First-principles data

Formula & Symmetry & System & Functional & Result \\
\hline
LaCoZn3 & Pm-3m & at 15 GPa & mBEEF & average DOS within approximately ±0.2 eV of the Fermi level 0.561 states/eV per atom; spin polarisation near the Fermi level 8.77 %; largest local magnetic moment (spin contribution) 0.504 Bohr magnetons \\
Rh3SnBi2 & Cmcm & (310) surface & r2SCAN & E$_{vac}$ − E$_{F}$ 4.40 eV \\
InGa$_{7}$N$_{8}$ & Cm, No. 8 & - & r2SCAN & average linear thermal expansion coefficient at 300 K 4.0 ×10⁻⁶ K⁻¹; linear thermal expansivity α averaged over the range 300–1000 K 5.5 ×10⁻⁶ K⁻¹; direction-averaged linear thermal expansivity at 300 K from a full quasi-harmonic calculation 4.1 ×10⁻⁶ K⁻¹; average Gruneisen parameter at 300 K 0.88; thermal pressure coefficient at 300 K 2.2 MPa/K; zero-point volume expansion 0.68 % of volume \\
BaBeNpS$_{4}$ & P2$_{1}$/m, No. 11 & - & r2SCAN & hull distance 74 meV per atom; crystal binding energy relative to isolated atoms 4.98 eV/atom; mass per unit volume 5.33 g/cm³; SOC-corrected formation energy -1.829 eV/atom \\
C$_{18}$H$_{20}$O & P-1, No. 2 & - & r²SCAN+rVV10 & hull distance 147 meV per atom; crystal binding energy relative to isolated atoms 4.91 eV/atom; mass per unit volume 1.25 g/cm³ \\
GaHfSbO$_{6}$ & P2$_{1}$, No. 4 & - & r²SCAN+rVV10 & mass per unit volume 7.77 g/cm³; energy above the lowest-energy combination of other phases 40 meV per atom; crystal binding energy relative to isolated atoms 5.79 eV/atom \\
TaNi$_{5}$Al$_{4}$ & P4/mmm, No. 123 & - & LDA & average DOS within approximately ±0.2 eV of the Fermi level 0.555 states/eV per atom \\
MgCd2O3 & Cmc21 & - & r2SCAN & electron DOS effective mass 0.24 mₑ; N$_{c}$ at 300 K 2.9e+18 cm⁻³; energy separation between the two lowest conduction bands 4.05 eV; hole effective mass m$_{p}$* 2.6 mₑ; valence band DOS mass 3.7 mₑ; effective density of states for holes at T = 300 K 1.8e+20 cm⁻³ \\
Ca$_{2}$AgGa$_{6}$Sn & P-4m2, No. 115 & - & r2SCAN & unscreened Drude plasma frequency ħω_p 4.69 eV; minimum unscreened ħω_p over polarizations 1.98 eV; position of the lowest plasmon resonance 13.04 eV; solar absorptance of an opaque sample 38 %; visible light transmittance of a 10 nm film 16 %; hyperbolic bandwidth 0.39 eV \\
B20 PtAl & P213 & Ru substituting for Al, 1 in 16 & r2SCAN & substitution energy 3.68 eV \\
Au$_{3}$NbTe$_{4}$ & P-43m, No. 215 & interstitial Te ($\mathrm{Te_{i}}$) & HSE06 & ε(+2/0) − E$_{v}$ 0.15 eV; E$_{c}$ − ε(+2/0) 1.43 eV; ε(0/-1) − E$_{v}$ 0.87 eV; E$_{c}$ − ε(0/-1) 0.70 eV \\
ScZr$_{2}$Fe$_{9}$ & R-3m, No. 166 & - & r2SCAN & E$_{form}$ -0.12 eV/atom \\
CaSc$_{2}$Au$_{4}$Al & R-3m, No. 166 & - & r2SCAN & Sc quadrupolar coupling magnitude 18.6 MHz; frequency of the uppermost Sc NQR line 3.98 MHz; electric field gradient V$_{zz}$ at Al -1.00 ×10²¹ V/m²; Al-site field-gradient asymmetry parameter 0.00; Al quadrupolar coupling magnitude 3.55 MHz; frequency of the uppermost Al NQR line 1.06 MHz \\
Cu$_{2}$ZrRuO$_{6}$ & P2$_{1}$, No. 4 & - & r2SCAN & calculated direct gap E$_{g}$^dir 0.51 eV \\
Y$_{5}$Nb$_{2}$O$_{12}$ (11-2) & C2/m, No. 12 & O termination above NbO$_{4}$, O and 2 Y & r2SCAN & tensile surface stress τ averaged over in-plane directions 1.7 N/m \\
Ca$_{2}$Ir$_{12}$P$_{7}$ & P-3, No. 147 & - & r2SCAN & ratio of absorption cross-section to particle volume for a small sphere suspended in water at wavelengths of 400 to 700 nm 10 μm²/μm³; ratio of absorption cross-section to particle volume for a small sphere suspended in water at wavelengths of 700 to 1350 nm 4.5 μm²/μm³ \\
Ba$_{3}$O$_{2}$Cl$_{2}$ & C2/m, No. 12 & - & r²SCAN+rVV10 shifted to the HSE06 gap & direct absorption onset at α = 1 μm⁻¹ 4.51 eV; calculated absorption edge offset above E$_{g}$ 0.65 eV; direct absorption onset at α = 10 μm⁻¹ 5.71 eV; linear absorption coefficient (direct transitions, 589 nm) 0.00 per μm; ideal solar cell efficiency for a 0.5 μm thick absorber with direct absorption only 0.0 % \\
SrZnO$_{2}$ & P3$_{1}$21, No. 152 & - & r2SCAN & basal-plane hole effective mass 4.7 mₑ; m$_{h}$* along c 4.9 mₑ \\
Fe$_{2}$Co$_{3}$Sn & P4/nmm, No. 129 & - & PBEsol+DMFT at 600 K with a fixed double counting, paramagnetic & calculated paramagnetic-phase band gap from dynamical mean-field theory 0.0 eV; largest instantaneous local magnetic moment along one axis from DMFT 2.78 Bohr magnetons; largest dynamically screened local magnetic moment along a single axis in the paramagnetic phase (DMFT) 2.58 Bohr magnetons \\
MgMn$_{4}$Si$_{8}$O$_{22}$ & P-1, No. 2 & - & HSE06 & max abs(m) in Mn atomic spheres 4.01 Bohr magnetons \\
Bi$_{2}$ZnO$_{4}$ & P4/ncc, No. 130 & - & r²SCANh & E$_{form}$ -1.29 eV/atom \\
Ni$_{2}$CuZn & C2/m, No. 12 & - & PET-OMat-S (machine-learned potential) & lowest zone-center optical phonon frequency (negative if imaginary) 129.5 cm^-1 \\
Si$_{6}$CSn$_{4}$Ge & P1, No. 1 & biaxially strained by -1.5% in the (010) plane & BLYP & average DOS within approximately ±0.4 eV of the Fermi level 0.078 states/eV per atom \\
In$_{3}$TeSe$_{3}$ (0001) & R-3, No. 148 & 3 Se termination above 3 In & r²SCAN+rVV10 & E$_{cleav}$ 18.2 meV/Å²; tensile surface stress τ averaged over in-plane directions 0.1 N/m \\